3R-CuLaO₂ was studied in r2SCAN, where its unit-cell volume (hexagonal axes, 12 atoms) equals 217.1 Å³. Within vdW-DF-cx, Sc₄PAsBiSb in P2/m is found to have a unit cell volume of 178.5 Å³ and a number of formula units Z of 1.